Simulation summary

Calculations on Li5N4Re [Pmmn, orthorhombic] with r²SCAN yield a convex hull distance ΔE_hull of 0.0 meV/atom, an E_coh per atom of 4.25 eV/atom, a calculated density of 4.28 g/cm3 and a DFT+SOC formation energy of -0.788 eV/atom.
With r2SCAN+rVV10, we obtain for C9H18ClNO2 [P21] an electron m* (∥ b) of 6.2 m₀ and an electron effective mass m_e* at 2° from c of 22 m₀.
Calculations on BiAlO3 [P4mm] with r²SCAN yield a dE_g/dP of 5.1 meV/GPa, a calculated band-gap deformation potential dE_g/d ln V of -0.50 eV, a calculated direct band gap deformation potential ∂E_g,dir/∂ln V of 0.70 eV and a B of 98.4 GPa.
With r²SCAN, we obtain for SrPdCuAl [R3m] a N_4d(E_F) of Sr in states/(eV·Sr atom) of 0.37, a N_4d(E_F) of Pd in states/(eV·Pd atom) of 0.19, a N_3d(E_F) of Cu in states/(eV·Cu atom) of 0.093 and a N_3p(E_F) of Al in states/(eV·Al atom) of 0.81.
With HSE, we obtain for In on P's site in Ca3InP3 [Pnma] (site 4c at 0.05 0.25 0.37) (remark: further charges may be stable) a transition level (+/3+) above E_v of 0.02 eV, a transition level (+/3+) below E_c of 1.66 eV, a donor level (0/+) above E_v of 0.36 eV, a donor level (0/+) below E_c of 1.32 eV, an acceptor level (-/0) above E_v of 0.64 eV and an acceptor level (-/0) below E_c of 1.03 eV.
Calculations on BaSrBiMgO6 [F-43m] with r²SCAN yield a principal component of the electric field gradient at the barium site of 0.00 ×10²¹ V/m², a principal component of the electric field gradient at the strontium site of 0.00 ×10²¹ V/m², a principal component of the electric field gradient at the bismuth site of 0.00 ×10²¹ V/m², a principal component of the electric field gradient at the magnesium site of 0.00 ×10²¹ V/m², a principal component of the electric field gradient at the oxygen site of 6.33 ×10²¹ V/m² and an asymmetry parameter of the electric field gradient at O of 0.34.
Calculations on In2NiYb [Cmcm, orthorhombic] with r²SCAN yield a product of resistivity and electron mean free path along the least favourable axis of 15.5 ×10⁻¹⁶ Ω m².
Calculations on RuAsTe [P21/c] with HSE yield a calculated min. direct gap of 1.850 eV.
Calculations on In2UBr2Cl4 [C2/m] with r2SCAN+U yield an average Bader charge of In of 0.81 e, an average Bader charge of U of 2.36 e, an average Bader charge of Br of -0.64 e and an average Bader charge of Cl of -0.68 e.
With r2SCAN+U+rVV10, we obtain for Cr2O5Sn [Cmcm, orthorhombic] a cell volume per atom of 11.8 A^3/atom.
Calculations on Rb3NdAc2Te6 [C2/m] with r2SCAN+rVV10 yield a d_NN(Nd–Te) of 3.21 Å, a d_NN(Ac–Te) of 3.33 Å and a d_NN(Rb–Te) of 3.63 Å.
With r²SCAN, we obtain for Mn6Fe6GeSi3 [R-3m] a cell volume per atom of 11.3 A^3/atom.
With r²SCAN, we obtain for Ca2N5NpTc [Cmc21, orthorhombic] an absolute local spin moment on Np including SOC of 1.06 Bohr magnetons.
Calculations on the (11-20) facet of Co4FeGa [P3m1, trigonal] with r²SCAN yield a work function φ of 4.87 eV.
With r2SCAN+U, we obtain for BaCr2O14P4 [P-1, triclinic] (at 600 K) a phonon thermal conductivity of 2.5 W/m·K, a lattice thermal conductivity without isotope scattering of 2.5 W/m·K, a phonon thermal conductivity for a grain size of 100 nm of 2.1 W/m·K, a thermal diffusivity of the lattice of 0.92 mm²/s, an isochoric heat capacity per unit volume of 2.69 MJ/(m³ K) and a heat-capacity-weighted phonon–phonon linewidth in per cent of frequency of 2.5.
With r2SCAN+rVV10, we obtain for AgScSnTe3 [Cmcm, orthorhombic] a hole mass along the a-axis of 0.21 m₀, a hole effective mass along b of 0.68 m₀ and a hole mass parallel to the c-axis of 0.85 m₀.